First-principles data

With r2SCAN, we obtain for monoclinic InGa2CrS6 (C2/c, no. 15) (temp. 300 K) a lattice thermal conductivity along the a axis of 2.0 W m-1 K-1, a phonon thermal conductivity along b of 2.0 W m-1 K-1 and a κ_ph ∥ c of 2.5 W m-1 K-1.
Calculations on monoclinic Ce4N2Se3 (C2/c, no. 15) (temp. 300 K) with r2SCAN yield a lattice thermal conductivity along the a axis of 2.2 W m-1 K-1, a phonon thermal conductivity along b of 2.4 W m-1 K-1 and a κ_ph ∥ c of 2.2 W m-1 K-1.
With r²SCAN+rVV10, we obtain for CrAsSe3 (Pnma) (at 600 K) a lattice thermal conductivity along the a axis of 0.78 W m-1 K-1, a phonon thermal conductivity along b of 3.3 W m-1 K-1 and a κ_ph ∥ c of 0.48 W m-1 K-1.
With r²SCAN+rVV10, we obtain for monoclinic MnIn2Se2S2 (C2, no. 5) (temp. 600 K) a lattice thermal conductivity along the a axis of 2.0 W m-1 K-1, a phonon thermal conductivity along b of 2.4 W m-1 K-1 and a κ_ph ∥ c of 2.0 W m-1 K-1.
Calculations on monoclinic CaScAlSiO6 (C2, no. 5) (temp. 600 K) with r2SCAN yield a lattice thermal conductivity along the a axis of 3.0 W m-1 K-1, a phonon thermal conductivity along b of 2.9 W m-1 K-1 and a κ_ph ∥ c of 4.2 W m-1 K-1.
Calculations on monoclinic SrSiN2 (P21/c, no. 14) (temp. 300 K) with r2SCAN yield a lattice thermal conductivity along the a axis of 3.5 W m-1 K-1, a phonon thermal conductivity along b of 4.3 W m-1 K-1 and a κ_ph ∥ c of 5.3 W m-1 K-1.
Calculations on tetragonal BiPtScO6 (P42nm, no. 102) (temp. 600 K) with r2SCAN yield a lattice thermal conductivity along the a axis of 5.8 W m-1 K-1, a phonon thermal conductivity along b of 5.8 W m-1 K-1 and a κ_ph ∥ c of 6.5 W m-1 K-1.
With r2SCAN, we obtain for tetragonal VSbO4 (I41md, no. 109) (temp. 600 K) a lattice thermal conductivity along the a axis of 12 W m-1 K-1, a phonon thermal conductivity along b of 12 W m-1 K-1 and a κ_ph ∥ c of 15 W m-1 K-1.
With r2SCAN, we obtain for orthorhombic PtP2O6 (Pmna, no. 53) (temp. 300 K) a lattice thermal conductivity along the a axis of 15 W m-1 K-1, a phonon thermal conductivity along b of 28 W m-1 K-1 and a κ_ph ∥ c of 15 W m-1 K-1.
Calculations on LaMg2ZnP3 (P63/mmc) (at 600 K) with r2SCAN yield a lattice heat conductivity of 4.0 W m-1 K-1, an isotopically pure lattice thermal conductivity of 4.0 W m-1 K-1, a phonon thermal conductivity for a grain size of 100 nm of 2.8 W m-1 K-1, a thermal diffusivity due to phonons of 2.2 mm²/s, a constant-volume heat capacity of 1.78 MJ/(m³ K) and a heat-capacity-weighted anharmonic linewidth (% of frequency) of 2.9.
With r2SCAN, we obtain for tetragonal Cu2CdO4 (I41/a, no. 88) (temp. 600 K) a lattice heat conductivity of 4.5 W m-1 K-1, an isotopically pure lattice thermal conductivity of 4.5 W m-1 K-1, a phonon thermal conductivity for a grain size of 100 nm of 3.5 W m-1 K-1, a thermal diffusivity due to phonons of 1.2 mm²/s, a constant-volume heat capacity of 3.60 MJ/(m³ K) and a heat-capacity-weighted anharmonic linewidth (% of frequency) of 3.2.
With r2SCAN, we obtain for trigonal BaPdMoO6 (P312, no. 149) (temp. 300 K) a lattice thermal conductivity along the a axis of 3.9 W m-1 K-1, a phonon thermal conductivity along b of 3.9 W m-1 K-1 and a κ_ph ∥ c of 2.3 W m-1 K-1.
With r²SCAN+U, we obtain for rhombohedral BiCr3(BO3)4 (R32, no. 155) (temp. 300 K) a lattice thermal conductivity along the a axis of 8.9 W m-1 K-1, a phonon thermal conductivity along b of 8.9 W m-1 K-1 and a κ_ph ∥ c of 9.6 W m-1 K-1.
Calculations on Gd3NiAlS7 (P63) (at 600 K) with r2SCAN yield a lattice thermal conductivity along the a axis of 0.85 W m-1 K-1, a phonon thermal conductivity along b of 0.85 W m-1 K-1 and a κ_ph ∥ c of 1.4 W m-1 K-1.
Calculations on trigonal Zn3MnS4 (P3m1, no. 156) (temp. 300 K) with r2SCAN yield a lattice heat conductivity of 21 W m-1 K-1, an isotopically pure lattice thermal conductivity of 22 W m-1 K-1, a phonon thermal conductivity for a grain size of 100 nm of 7.8 W m-1 K-1, a thermal diffusivity due to phonons of 11 mm²/s, a constant-volume heat capacity of 1.87 MJ/(m³ K) and a heat-capacity-weighted anharmonic linewidth (% of frequency) of 1.7.
Calculations on orthorhombic Sr2VO4Cl (Pbcm, no. 57) (temp. 300 K) with r2SCAN yield a lattice heat conductivity of 2.1 W m-1 K-1, an isotopically pure lattice thermal conductivity of 2.1 W m-1 K-1, a phonon thermal conductivity for a grain size of 100 nm of 1.8 W m-1 K-1, a thermal diffusivity due to phonons of 1.1 mm²/s, a constant-volume heat capacity of 1.88 MJ/(m³ K) and a heat-capacity-weighted anharmonic linewidth (% of frequency) of 2.6.